Computed values

According to r²SCAN, AlSi$_2$C$_2$N (space group P3m1) has a unit-cell volume of 124.3 Å³ and a number of formula units Z of 2.
At the PET-MAD-S 1.6 (machine-learned potential) level, CuBGeS$_4$ (space group I-4) shows a unit-cell volume (Z = 2) of 251.7 Å³.
At the r²SCAN level, the Tc-Mn-Os compound TcMn$_4$Os$_5$ (space group P4/mmm) shows a unit-cell volume of 135.7 Å³ and a number of formula units Z of 1.
At the r²SCAN level, HfZr$_3$O$_8$ (hafnium zirconium oxide) (space group R-3m) shows a unit-cell volume (hexagonal axes, 36 atoms) of 392.7 Å³.
At the RPBE level, Li2AgSn (space group F-43m) shows a unit-cell volume (Z = 4) of 300.1 Å³.
At the r²SCAN level, SrAg$_2$F$_4$ (strontium silver fluoride) (space group I4/mmm) shows a unit-cell volume of 614.0 Å³ and a number of atoms in the cell of 42.
At the PBEsol level, NiAs-type MnSb (space group P63/mmc) shows a unit-cell volume (Z = 2) of 78.24 Å³.
According to PBEsol, AlSr$_2$NbO$_6$ (aluminum strontium niobium oxide) (space group P4/mmm) has a unit-cell volume (10 atoms) of 119.5 Å³.
At the PET-MAD-S 1.6 (machine-learned potential) level, Ca$_3$N$_2$ (calcium nitride) (space group P-3m1) shows a unit-cell volume (Z = 1) of 86.37 Å³ and a volume per atom of 17.27 Å³.
At the PET-OMat-S (machine-learned potential) level, the Y-Cu-Al compound YCu$_2$Al$_3$ (space group P6/mmm) shows a unit-cell volume of 100.6 Å³ and a number of formula units Z of 1.
At the PET-OMat-S (machine-learned potential) level, FeCo2 (space group C2/m) shows a unit-cell volume (Z = 4) of 135.5 Å³.
At the HSE06+D3 level, GePH (space group R3m) shows a unit-cell volume (hexagonal axes) of 156.5 Å³ and a number of formula units Z of 3.
According to PBEsol, CsTlO2 (space group R-3m) has a unit-cell volume (hexagonal axes) of 216.0 Å³ and a number of formula units Z of 3.
According to GFN1-xTB (tight binding), W$_3$MoS$_2$Se$_6$ (space group Pm) has a unit-cell volume of 221.9 Å³, a number of formula units Z of 1 and a volume per atom of 18.50 Å³.
At the LDA level, KLiMg$_2$As$_2$ (potassium lithium magnesium arsenide) (space group P4mm) shows a unit-cell volume of 138.8 Å³, a number of formula units Z of 1 and a volume per atom of 23.14 Å³.
According to r²SCAN, BaPb$_2$Te$_2$Se (space group Immm) has a unit-cell volume of 428.5 Å³ and a number of atoms in the cell of 12.